{"formula": "AgAlTe2", "sg": "P-4m2, no. 115", "xc": "PET-OMat-S (machine-learned potential)", "lowest optical phonon frequency at Γ (imaginary shown as negative) [cm⁻¹]": 41.87}